Calculated properties

Formula	Symmetry	Method	Result
Li3CeTe3	R-3	r2SCAN+rVV10	electron mass (in the ab plane) 44 m_e
C<sub>7</sub>H<sub>5</sub>BrN<sub>2</sub>S	P-1	r2SCAN+rVV10	electron mass (at 6° from b) 3.6 m_e; electron mass (at 10° from c) 5.2 m_e; electron mass (at 2° from the normal to the bc plane) 23 m_e
ZrVO<sub>4</sub> (zirconium vanadium oxide)	P2/c	r2SCAN+U	electron mass (at 39° from the normal to the bc plane) 5.5 m_e; electron mass (at 39° from c) 8.3 m_e; electron mass (along b) 13 m_e
Cs<sub>4</sub>MnAs<sub>2</sub>S<sub>8</sub>	P-1	r2SCAN+rVV10	electron mass (at 17° from [101]) 1.7 m_e; electron mass (at 16° from the normal to the ac plane) 7.3 m_e; electron mass (at 22° from a) 9.4 m_e
GaRhSe<sub>3</sub> (gallium rhodium selenide)	Pnma	r2SCAN+rVV10	electron mass (along b) 0.76 m_e; electron mass (along a) 0.83 m_e; electron mass (along c) 1.7 m_e
SrHgGeS<sub>4</sub>	Ama2	r2SCAN+rVV10	electron mass (along c) 0.51 m_e; electron mass (along a) 0.85 m_e; electron mass (along b) 1.4 m_e
Sr<sub>2</sub>V<sub>3</sub>O<sub>9</sub> (strontium vanadium oxide)	P2<sub>1</sub>/c	r2SCAN+U	electron mass (along c) 1.2 m_e; electron mass (along b) 17 m_e
Sr<sub>4</sub>PdTi<sub>3</sub>O<sub>12</sub> (strontium palladium titanium oxide)	P-1	r²SCAN	electron mass (across that direction) 0.26 m_e